Calculated properties

According to r²SCAN+rVV10, amorphous B51C49 (1.772 g/cc) (remark: a learned potential made the glass) has a minimum thermal conductivity κ_min at 300 K from the Cahill model of 1.6 W m⁻¹ K⁻¹, a Cahill-Pohl minimum thermal conductivity at high temperature of 2.6 W m⁻¹ K⁻¹, a longitudinal sound velocity of 10.7 km s⁻¹ and a transverse speed of sound of 6.15 km s⁻¹.